Calculated properties

With r²SCAN+rVV10, we obtain for TaC2O6 (P1) a unit cell volume (Z = 8) of 919.4 Å³.